{"formula": "UGeO4", "sg": "I41/amd, #141", "case": "(100) surface, on: cation", "xc": "r2SCAN+U", "adsorption energy of H2O on a metal or metalloid ion [eV]": -0.71}